Calculated properties

When Cu2InBSe4 (I-4) is calculated with r2SCAN+SOC (remark: The undoped crystal's own electrons and holes change the coefficient by 10 μV/K or more up to 10¹⁸ per cm³ at 900 K, and the second set's often at heavier doping and lower temperature too. Those values hang on the gap, and on giving electrons and holes the same relaxation time. r2SCAN usually makes a gap too narrow. HSE06 gives these bands a gap of 1.63 eV), the Sa (undoped, 600 K) is -594 uV/K, the Sa (undoped, 900 K) is -395 uV/K, the intrinsic Scc(600 K) is -523 uV/K and the intrinsic Scc(900 K) is -348 uV/K.
We ran HSE06+SOC on Cd2ZnTe2Se (Cmc2_1) and found that its Sa (undoped, 900 K) is -587 uV/K, its undoped b-axis Seebeck coefficient at 900 K is -628 uV/K and its intrinsic Scc(900 K) is -705 uV/K.
When the hafnium titanium nickel arsenide HfTi2Ni4As4 (Pm) is calculated with HSE06+SOC, the thermopower S (undoped, best-conducting direction, 300 K) is 16 uV/K, the thermopower S (undoped, best-conducting direction, 600 K) is 32 uV/K, the thermopower S (undoped, best-conducting direction, 900 K) is 43 uV/K, the thermopower S at room temperature (undoped, direction of second-highest electrical conductivity) is -25 uV/K, the thermopower S at 600 K (undoped, direction of second-highest electrical conductivity) is -42 uV/K and the thermopower S at 900 K (undoped, direction of second-highest electrical conductivity) is -54 uV/K.
We ran r2SCAN+SOC on ordered Hg0.5Cd0.5O (C2/m) (remark: The undoped crystal's own electrons and holes change the coefficient by 10 μV/K or more up to 10¹⁸ per cm³ at 900 K, and the second set's often at heavier doping and lower temperature too. Those values hang on the gap, and on giving electrons and holes the same relaxation time. r2SCAN usually makes a gap too narrow. HSE06 gives these bands a gap of 1.97 eV) and found that its Seebeck coefficient at zero doping and T = 600 K is -414 uV/K and its Seebeck coefficient at zero doping and T = 900 K is -261 uV/K.
When CuAlSnS4 (Imma) is calculated with r2SCAN+SOC (remark: The undoped crystal's own electrons and holes change the coefficient by 10 μV/K or more up to 10¹⁸ per cm³ at 600 K and up to 10¹⁹ at 900 K, and the second set's often at heavier doping and lower temperature too. Those values, of which some even have their sign reversed, hang on the gap, and on giving electrons and holes the same relaxation time. r2SCAN usually makes a gap too narrow. HSE06 gives these bands a gap of 1.46 eV), the Seebeck coefficient at zero doping and T = 600 K is -182 uV/K and the Seebeck coefficient at zero doping and T = 900 K is -192 uV/K.
We ran HSE06+SOC on ordered GeSe0.25S0.75 (P-1) and found that its thermopower S (undoped, best-conducting direction, 900 K) is -431 uV/K, its thermopower S at 900 K (undoped, direction of second-highest electrical conductivity) is -578 uV/K and its 900 K undoped thermopower along the axis of third-highest σ is -205 uV/K.
When the copper indium gallium sulfide Cu2InGaS4 (I-42m) is calculated with r2SCAN+SOC (remark: The undoped crystal's own electrons and holes change the coefficient by 10 μV/K or more up to 10¹⁸ per cm³ at 600 K and up to 10¹⁹ at 900 K, and the second set's often at heavier doping and lower temperature too. Those values, of which some even have their sign reversed, hang on the gap, and on giving electrons and holes the same relaxation time. r2SCAN usually makes a gap too narrow. HSE06 gives these bands a gap of 1.42 eV), the Sa (undoped, 300 K) is -681 uV/K, the Sa (undoped, 600 K) is -324 uV/K, the Sa (undoped, 900 K) is -210 uV/K, the intrinsic Scc(300 K) is -746 uV/K, the intrinsic Scc(600 K) is -348 uV/K and the intrinsic Scc(900 K) is -226 uV/K.
We ran r2SCAN+SOC on CdSnAsP (Cc) (remark: The undoped crystal's own electrons and holes change the coefficient by 10 μV/K or more up to 10¹⁸ per cm³ at 600 K and up to 10¹⁹ at 900 K, and the second set's often at heavier doping and lower temperature too. Those values, of which some even have their sign reversed, hang on the gap, and on giving electrons and holes the same relaxation time. r2SCAN usually makes a gap too narrow. HSE06 gives these bands a gap of 0.74 eV) and found that its 300 K undoped thermopower along the axis of third-highest σ is -517 uV/K, its 600 K undoped thermopower along the axis of third-highest σ is -248 uV/K and its 900 K undoped thermopower along the axis of third-highest σ is -156 uV/K.
When Sn2SeS (Pmn21) is calculated with HSE06+SOC, the Seebeck coefficient at zero doping and T = 600 K is -218 uV/K and the Seebeck coefficient at zero doping and T = 900 K is -178 uV/K.
We ran HSE06+SOC on the beryllium arsenide BeAs2 (C2/c) and found that its thermopower S (undoped, best-conducting direction, 600 K) is -59 uV/K, its thermopower S (undoped, best-conducting direction, 900 K) is -62 uV/K, its thermopower S at 600 K (undoped, direction of second-highest electrical conductivity) is 173 uV/K, its thermopower S at 900 K (undoped, direction of second-highest electrical conductivity) is 90 uV/K, its 600 K undoped thermopower along the axis of third-highest σ is 8 uV/K and its 900 K undoped thermopower along the axis of third-highest σ is 45 uV/K.
When orthorhombic inverse perovskite Ca3GeO (Pnma) is calculated with r2SCAN+SOC (remark: The undoped crystal's own electrons and holes change the coefficient by 10 μV/K or more up to 10¹⁸ per cm³ at 600 K and up to 10¹⁹ at 900 K, and the second set's often at heavier doping and lower temperature too. Those values hang on the gap, and on giving electrons and holes the same relaxation time. r2SCAN usually makes a gap too narrow. HSE06 gives these bands a gap of 0.65 eV), the Sa (undoped, 900 K) is 24 uV/K.
When In3GaN4 (Cm) is calculated with HSE06+SOC, the thermopower S (undoped, best-conducting direction, 600 K) is -677 uV/K, the thermopower S (undoped, best-conducting direction, 900 K) is -494 uV/K, the thermopower S at 600 K (undoped, direction of second-highest electrical conductivity) is -764 uV/K, the thermopower S at 900 K (undoped, direction of second-highest electrical conductivity) is -451 uV/K, the 600 K undoped thermopower along the axis of third-highest σ is -729 uV/K and the 900 K undoped thermopower along the axis of third-highest σ is -467 uV/K.
When InSiTe3 (C2/m) is calculated with HSE06+SOC, the thermopower S (undoped, best-conducting direction, 600 K) is 49 uV/K, the thermopower S (undoped, best-conducting direction, 900 K) is -83 uV/K, the thermopower S at 600 K (undoped, direction of second-highest electrical conductivity) is 388 uV/K, the thermopower S at 900 K (undoped, direction of second-highest electrical conductivity) is 152 uV/K, the 600 K undoped thermopower along the axis of third-highest σ is -549 uV/K and the 900 K undoped thermopower along the axis of third-highest σ is -363 uV/K.
We ran HSE06+SOC on the lithium bismuth palladium oxide LiBiPd2O4 (P4/nmm) and found that its Sa (undoped, 900 K) is -474 uV/K and its intrinsic Scc(900 K) is -130 uV/K.
When the gold aluminum telluride AuAlTe2 (Ibam) is calculated with HSE06+SOC, the Seebeck coefficient at zero doping and T = 900 K is -161 uV/K.
We ran r2SCAN+SOC on the sodium niobium oxide NaNbO2 (P6_3/mmc) and found that its Sa (undoped, 900 K) is 452 uV/K.